First-principles data

At the DFT (PBEsol) level, cubic CoPt3 in Pm-3m, #221 shows a magnetic moment of 2.86 μB per formula unit.
According to r2SCAN meta-GGA, cubic Ca3ScAu4 in Im-3m, #229 has a total magnetic moment of 0.00 μB per formula unit.
According to r2SCAN meta-GGA, Ce3B2N4 in Immm (remark: the magnetic order is undecided) has a magnetic moment per formula unit of 2.07 μB.
At the r2SCAN meta-GGA level, Ba2RuSnO6 in Fm-3m (remark: other calculations of this phase find no net moment) shows a net magnetic moment of 2.16 μB per formula unit.
According to BEEF-vdW, orthorhombic USi in Pnma, #62 (remark: other calculations of this phase find no net moment) has a total magnetic moment per formula unit of 1.77 μB.
At the r2SCAN+rVV10 level, RbK2SnBS5 in Cm shows a net moment per formula unit of 0.00 μB.
According to DFT (PBEsol), trigonal PdAs2O6 in P-31m, #162 has a net magnetic moment of 0.00 μB per formula unit.
At the r2SCAN meta-GGA level, tetragonal HfZr3Cu2 in P4/mmm, #123 shows a net magnetic moment per formula unit of 0.93 μB.
According to r2SCAN meta-GGA, trigonal Ca2H2O in P-3m1, #164 has a magnetic moment of 0.00 μB/formula unit.
According to r2SCAN meta-GGA, rhombohedral Sc2Pd6B in R-3m, #166 has a net magnetic moment per formula unit of 0.00 μB.
At the r2SCAN+rVV10 level, orthorhombic CsPbCl2F in Amm2, #38 shows a net magnetic moment per formula unit of 0.00 μB.
According to r2SCAN meta-GGA, LiBeBN2 in Pc has a total spin moment of 0.00 μB/formula unit.
According to r2SCAN+rVV10, tetragonal RbMn2PSe in I4mm, #107 has a total magnetic moment of 0.00 μB per formula unit.
At the DFT (PBE) level, orthorhombic ReAl6 in Cmcm, #63 shows a magnetic moment of 0.00 μB/formula unit.
According to LDA+SOC, monoclinic C8H20AsLiO4 in C2/c, #15 (remark: another spin order may be lower) has a total magnetic moment of 1.94 μB/formula unit.
At the r2SCAN meta-GGA level, post-perovskite MgGeO3 in Cmcm, #63 shows a net magnetic moment of 0.00 μB/formula unit.
According to r2SCAN meta-GGA, elpasolite Cs2NaScF6 in Fm-3m, #225 has a net magnetic moment of 0.00 μB per formula unit.
According to DFT (PBEsol), orthorhombic Ti4BeN2 in Cmcm, #63 has a net moment of 0.00 μB/formula unit.
According to SCAN, Heusler NbCo2Al in Fm-3m has a magnetic moment per formula unit of 2.0 μB.
According to PBEsol+U, orthorhombic TiVO4 in Cmmm, #65 has a magnetic moment of 1.00 μB/formula unit.
According to DFT (PBEsol), tetragonal Cs6FeZnCl10 in I-42m, #121 (remark: another spin order may be lower) has a magnetic moment of 4.00 μB per formula unit.
At the r2SCAN+D4 level, Cd2ZnCl6 in P-31m shows a total spin moment of 0.00 μB per formula unit.
According to r2SCAN meta-GGA, SrPt4P6 in C2/c has a net moment of 0.00 μB per formula unit.
According to optB86b-vdW, MnI2 in P-3m1 (remark: in its own antiferromagnetic order) has a magnetic moment of 0.00 μB per formula unit.
At the r2SCAN meta-GGA level, tetragonal LaScPd in P4/nmm, #129 shows a magnetic moment per formula unit of 0.00 μB.
At the r2SCAN meta-GGA level, trigonal BiPdSnO6 in P-31c, #163 shows a magnetic moment per formula unit of 0.00 μB.
According to r2SCAN+rVV10, orthorhombic Y2SnTe5Se2 in Cmcm, #63 has a net magnetic moment of 0.00 μB/formula unit.
According to r2SCAN+rVV10, orthorhombic CaLa3Ga4 in Pmmn, #59 has a magnetic moment per formula unit of 0.00 μB.
At the r2SCAN+U level, trigonal Al2VO4(PO4) in P3121, #152 shows a total spin moment per formula unit of 0.00 μB.
According to r2SCAN meta-GGA, monoclinic Lu2CoGe2 in C2/m, #12 (remark: the magnetic order is undecided) has a total magnetic moment of 0.00 μB per formula unit.
According to r2SCAN meta-GGA, trigonal ZrGe2O6 in P-31m, #162 has a total magnetic moment per formula unit of 0.00 μB.
According to r2SCAN meta-GGA, AmMoO6 in P21/c has a magnetic moment of 1.50 μB per formula unit.